Calculations on triclinic Er4Cu(C2O4)2(HPO3)4(OH)·7H2O (#1) with r²SCAN yield a unit cell volume (60 atoms) of 619.2 Å³.
Calculations on orthorhombic Pt2SeSO8 (#38) with PBEsol yield a unit cell volume (24 atoms) of 280.1 Å³.
Calculations on rhombohedral Na4RuH6 (#167) with r²SCAN yield a unit cell volume (hexagonal axes, Z = 6) of 797.9 Å³.
Calculations on tetragonal CdIn8 (#139) with SevenNet-0 (machine-learned potential) yield a unit cell volume of 490.6 Å³, a number of formula units Z of 2 and a volume per atom of 27.26 Å³.
Calculations on tetragonal Ti4TaIr (#123) with r²SCAN yield a unit cell volume of 98.64 Å³ and a number of atoms in the cell of 6.
Calculations on monoclinic Ti2RhNi8 (#12) with r²SCAN yield a unit cell volume (Z = 2) of 253.1 Å³.
With r²SCAN, we obtain for orthorhombic HfFe6Al6 (#71) a unit cell volume of 353.6 Å³, a number of atoms in the cell of 26 and a volume per atom of 13.60 Å³.
Calculations on trigonal CsRbZn2SbP (#164) with HSEsol yield a unit cell volume of 366.0 Å³, a number of formula units Z of 2 and a volume per atom of 30.50 Å³.
With r²SCAN, we obtain for C14 ScFe2 (P63/mmc) a unit cell volume of 175.3 Å³, a number of formula units Z of 4 and a volume per atom of 14.61 Å³.
With r²SCAN, we obtain for tetragonal tantalum tetratelluride (#124) a unit cell volume (Z = 2) of 303.9 Å³.
Calculations on tetragonal LiCd2AlS4 (#82) with HSEsol yield a unit cell volume (Z = 2) of 347.5 Å³.
Calculations on rhombohedral GaInN2 (#166) with PET-OMAD-S+D3(BJ) (machine-learned potential) yield a unit cell volume (hexagonal axes) of 129.2 Å³ and a number of formula units Z of 3.
Calculations on monoclinic Hg2(HF)(OH)2F2 (#4) with r²SCAN+rVV10 yield a unit cell volume (Z = 4) of 468.4 Å³.
With PET-OMat-S (machine-learned potential), we obtain for tetragonal potassium tetrafluoromanganate(II) (#139) a unit cell volume of 242.1 Å³ and a number of formula units Z of 2.
Calculations on orthorhombic scandium digermanide (#63) with HSE06 yield a unit cell volume of 219.1 Å³ and a number of formula units Z of 4.
Calculations on orthorhombic NbTi3C2Si2 (#25) with r²SCAN+SOC yield a unit cell volume (8 atoms) of 110.6 Å³ and a volume per atom of 13.82 Å³.